We ran r2SCAN+rVV10 on monoclinic KRaAsS4 in P21/m and found that its formation energy relative to the convex hull is 2 meV per atom, its cohesion energy is 3.77 eV atom⁻¹, its D_calc is 3.78 g cm⁻³ and its ΔH_f (incl. SOC) is -1.199 eV atom⁻¹.

We ran r2SCAN+rVV10 on monoclinic CsRbAg2HfSe4 in P2 and found that its formation energy relative to the convex hull is 2 meV per atom, its cohesion energy is 3.96 eV atom⁻¹, its D_calc is 5.66 g cm⁻³ and its ΔH_f (incl. SOC) is -1.129 eV atom⁻¹.

When monoclinic ordered Ta0.5Nb0.5SiN3 in Cm is calculated with DFT (r2SCAN), the D_calc is 6.36 g cm⁻³, the energy relative to competing phases is 154 meV per atom and the cohesion energy is 6.32 eV atom⁻¹.

We ran r2SCAN+U on orthorhombic K2Mn3(SO4)3(OH)2·2H2O in Cmc21 and found that its calculated band gap E_g is 4.00 eV.

When rhombohedral InSbO3 in R-3 is calculated with r2SCAN+rVV10, the rate of change of the band gap with pressure is -114 meV/GPa, the calculated dE_g/d ln V is 2.60 eV, the calculated a_V (lowest direct gap) is 2.32 eV and the bulk modulus −V(∂P/∂V) is 22.7 GPa.

We ran r2SCAN+rVV10 on PrMg(110) on top of SrAl4O7(110) and found that its shortest interfacial contact distance is 2.29 Å and its potential step due to the interface dipole is 1.06 eV.

When monoclinic Nb3Se5Cl7(10-1) surface in P21/m (terminated by 3 Se, with Cl beneath, from the bulk band edges) is calculated with r2SCAN+rVV10, the surface electron affinity (EA) is 4.39 eV.

When monoclinic Ba8PdO2 in C2/m is calculated with r2SCAN+rVV10, the product of resistivity and electron mean free path along the least favourable axis is 98.3 ×10⁻¹⁶ Ω m² and the charge-current spin polarization P_j is -25 %.

We ran r2SCAN+rVV10 on triclinic C4H2N3S2 in P-1 and found that its hole mass 7° off the bc-plane normal is 1.8 mₑ, its effective hole mass at 13 degrees from the direction perpendicular to the a–c plane is 4.7 mₑ and its hole effective mass at 13° from the c axis is 9.2 mₑ.

When hexagonal Sr3PdAl3Si2 in P-62m is calculated with DFT (r2SCAN), the CIELAB lightness L* is 79, the colour parameter a* is -2, the CIELAB b* is 7 and the chroma C* is 7.

When V_N in monoclinic magnesium germanium nitride (MgGeN2) in Cm (site 2a at 0.44 0 0.8, in equilibrium with the phases into which the crystal would decompose) is calculated with r2SCAN with HSE06 band edges (remark: further charges may be stable), the E_form at the VBM (q = +1) is -0.21 eV and the E_form at the VBM (q = 0) is 2.33 eV.

When tetragonal RhSnIrO6 in P42nm is calculated with DFT (r2SCAN), the K/G is 2.43, the longitudinal wave speed c_L is 6.69 km/s, the v_t is 3.45 km/s, the mean sound velocity v_m is 3.86 km/s, the θ_D is 515 K and the minimum lattice thermal conductivity is 1.5 W m-1 K-1.

We ran DFT (r2SCAN) on monoclinic Y3Pt7Ga4 in C2/m and found that its average volume of yttrium atoms by Bader partitioning is 14.3 Å^3, its average volume of platinum atoms by Bader partitioning is 21.8 Å^3 and its average volume of gallium atoms by Bader partitioning is 13.0 Å^3.

When tetragonal beryllium telluride (BeTe) in P42/mnm is calculated with DFT (r2SCAN), the C11 is 74.2 GPa, the C12 is 47.7 GPa, the C13 is 30.4 GPa, the C33 is 121 GPa, the C44 is 35.0 GPa and the C66 is 20.1 GPa.

We ran DFT (r2SCAN) on tetragonal FeIr3 in P4/mmm and found that its E_form is -0.06 eV atom⁻¹.

We ran hybrid DFT (HSE06) on monoclinic Rb2MgBe2Se4 in C2/m and found that its calculated band gap E_g is 3.53 eV.

We ran hybrid DFT (HSE06) on orthorhombic BaBi2Te4 in Cmcm and found that its calculated smallest direct band-gap energy E_g,dir is 0.99 eV and its calculated band gap with SOC is 0.00 eV.

We ran r2SCAN shifted to the HSE06 gap on Sr3In2N4 in C2/c and found that its refractive index extrapolated to infinite wavelength is 2.47, its electronic dielectric constant is 6.12, its n at 589 nm is 2.78, its long-wavelength refractive-index anisotropy is 0.085, its birefringence at 589 nm is 0.158 and its E_onset (direct absorption, α = 1/μm) is 1.84 eV.

We ran r2SCAN with HSE06 band edges on Al_V in monoclinic aluminium orthovanadate (AlVO4) in C2/m and found that its unpaired electron count at charge +1 is 1, its unpaired electron count at charge -1 is 1 and its unpaired electron count at charge -2 is 0.00.

We ran vdW-DF-cx on rhombohedral Mg2Cu3Bi in R-3m and found that its DOS within ~0.2 eV of E_F is 0.325 states/eV per atom.

We ran r2SCAN shifted to the HSE06 gap on Ca3La2PuN6 in C2/m and found that its calculated onset energy in excess of the band gap E_g is 0.02 eV, its E_onset (direct absorption, α = 10/μm) is 2.37 eV, its α at 589 nm (direct transitions only) is 7.9 per μm and its ideal solar cell efficiency η (thickness L = 0.5 μm, direct absorption) is 28.0 %.

When perovskite-type PrRh3B is calculated with DFT (r2SCAN), the 450 nm reflectance is 56 %, the 550 nm reflectance is 52 %, the 633 nm reflectance is 54 % and the 650 nm reflectance is 54 %.

We ran DFT (r2SCAN) on Y2ZrCo2 in Immm and found that its E_form is -0.07 eV atom⁻¹.

We ran r2SCAN+rVV10 on monoclinic C13H15BrO3 in P21 and found that its shortest H–O bond length is 0.99 Å, its shortest C–H bond length is 1.08 Å, its NN C–C separation is 1.34 Å, its shortest C–O bond length is 1.36 Å and its shortest C–Br bond length is 1.91 Å.